{"compound": "Bi₂Te₃ (0001) [R3̄m]/SnO (001) [P4/nmm]", "method": "r²SCAN+rVV10", "work of interfacial separation [J/m2]": 0.27, "shortest interatomic distance across the interface [angstrom]": 3.89}
{"compound": "Fm-3m ZrN(100) on Fm-3m NbN(100)", "method": "r²SCAN+rVV10", "work of interfacial separation [J/m2]": 3.29, "shortest interatomic distance across the interface [angstrom]": 2.19, "work function of ZrN minus that of NbN [eV]": -1.20}
{"compound": "KAs (001) [P2₁2₁2₁]/MgSb₂O₆ (100) [P4₂/mnm]", "method": "r²SCAN+rVV10", "work of interfacial separation [J/m2]": 0.89, "shortest interatomic distance across the interface [angstrom]": 2.47, "interface dipole Δ [eV]": -4.01}
{"compound": "TiC (100) [Fm3̄m]/ZnV₂O₆ (201) [C2/m]", "method": "r²SCAN+rVV10", "remark": "this method failed a lab check: work of separation", "work of interfacial separation [J/m2]": 0.58}
{"compound": "CuAl (112̄) [C2/m]/YNiSb (110) [F4̄3m]", "method": "r²SCAN+rVV10", "remark": "this method failed a lab check: work of separation", "work of interfacial separation [J/m2]": 2.28}
{"compound": "Fe (110) [Im3̄m]/Te (101̄0) [P3₁21], fit 2", "method": "r²SCAN+rVV10", "remark": "this method failed a lab check: work of separation", "work of interfacial separation [J/m2]": 2.18}
{"compound": "P63/mmc Sm(0001) on Fm-3m CaSe(100)", "method": "r²SCAN+rVV10", "remark": "this method failed a lab check: work of separation", "work of interfacial separation [J/m2]": 0.935}
{"compound": "I4/mmm Ba2PbO4(001) on Pm-3m SrTiO3(100)", "method": "r²SCAN+rVV10", "work of interfacial separation [J/m2]": 1.25, "shortest interatomic distance across the interface [angstrom]": 1.81, "interface dipole Δ [eV]": -2.80}
{"compound": "HfSi₂ (010) [Cmcm]/V₃Si (100) [Pm3̄n]", "method": "r²SCAN+rVV10", "work of interfacial separation [J/m2]": 4.50, "shortest interatomic distance across the interface [angstrom]": 2.35, "work function of HfSi₂ minus that of V₃Si [eV]": 1.35}
{"compound": "P42/mnm MgF2(100) on I41/amd ZrSiO4(110), fit 2", "method": "r²SCAN+rVV10", "work of interfacial separation [J/m2]": 1.85, "shortest interatomic distance across the interface [angstrom]": 2.02, "interface dipole Δ [eV]": -0.174}
{"compound": "SrTiO₃ (110) [Pm3̄m]/CuInS₂ (110) [I4̄2d]", "method": "r²SCAN+rVV10", "work of interfacial separation [J/m2]": 1.15, "shortest interatomic distance across the interface [angstrom]": 2.23, "interface dipole Δ [eV]": -0.928}
{"compound": "Al (111) [Fm3̄m]/Hf₅Te₄ (110) [I4/m]", "method": "r²SCAN+rVV10", "work of interfacial separation [J/m2]": 1.18, "shortest interatomic distance across the interface [angstrom]": 2.84, "work function of Al minus that of Hf₅Te₄ [eV]": 0.573}
{"compound": "Mo (100) [Im3̄m]/HfGeO₄ (001) [I4₁/a]", "method": "r²SCAN+rVV10", "remark": "this method failed a lab check: work of separation", "work of interfacial separation [J/m2]": 2.51}
{"compound": "YOF (0001) [R3̄m]/SrGa₂Te₄ (110) [Cccm], fit 2", "method": "r²SCAN+rVV10", "work of interfacial separation [J/m2]": 0.361, "shortest interatomic distance across the interface [angstrom]": 2.33, "interface dipole Δ [eV]": -0.657}
{"compound": "Lu₂O₃ (110) [Ia3̄]/Cu₂SiS₃ (010) [Cc]", "method": "r²SCAN+rVV10", "work of interfacial separation [J/m2]": 1.79, "shortest interatomic distance across the interface [angstrom]": 1.65, "interface dipole Δ [eV]": -3.10}
{"compound": "SiB₃ (110) [Imma]/Ge (110) [Fd3̄m]", "method": "r²SCAN+rVV10", "work of interfacial separation [J/m2]": 2.39, "shortest interatomic distance across the interface [angstrom]": 2.06, "interface dipole Δ [eV]": -0.60}
{"compound": "C2/m Sb2AsS2(20-1) on R-3m Sb2Te3(0001)", "method": "r²SCAN+rVV10", "work of interfacial separation [J/m2]": 0.358, "shortest interatomic distance across the interface [angstrom]": 3.45, "interface dipole Δ [eV]": 0.0181}
{"compound": "Cu₂WS₄ (001) [I4̄2m]/GaAs (110) [F4̄3m], fit 2", "method": "r²SCAN+rVV10", "work of interfacial separation [J/m2]": 0.275, "shortest interatomic distance across the interface [angstrom]": 2.96, "interface dipole Δ [eV]": -0.239}
{"compound": "Al (111) [Fm3̄m]/Ni₃Ge (111) [Pm3̄m]", "method": "r²SCAN+rVV10", "work of interfacial separation [J/m2]": 3.33, "shortest interatomic distance across the interface [angstrom]": 2.35, "work function of Al minus that of Ni₃Ge [eV]": -0.88}
{"compound": "InGaO₃ (101̄2) [P6₃/mmc]/CdTe (110) [F4̄3m]", "method": "r²SCAN+rVV10", "work of interfacial separation [J/m2]": 0.649, "shortest interatomic distance across the interface [angstrom]": 2.18, "interface dipole Δ [eV]": 0.829}
{"compound": "Im-3m W(100) on Fm-3m TiN(100)", "method": "r²SCAN+rVV10", "work of interfacial separation [J/m2]": 2.87, "shortest interatomic distance across the interface [angstrom]": 2.19, "work function of W minus that of TiN [eV]": 1.66}
{"compound": "ZnAl₂Te₄ (100) [I4̄]/WSe₂ (0001) [P6₃/mmc]", "method": "r²SCAN+rVV10", "work of interfacial separation [J/m2]": 0.154, "shortest interatomic distance across the interface [angstrom]": 3.65, "interface dipole Δ [eV]": -0.0536}
{"compound": "P42/mnm MoO2(100) on Fd-3m Bi2Ru2O7(111)", "method": "r²SCAN+rVV10", "work of interfacial separation [J/m2]": 1.61, "shortest interatomic distance across the interface [angstrom]": 1.79}
{"compound": "Sr (0001) [P6₃/mmc]/Ba₄As₂O (001) [I4/mmm]", "method": "r²SCAN+rVV10", "remark": "this method failed a lab check: work of separation", "work of interfacial separation [J/m2]": 0.53}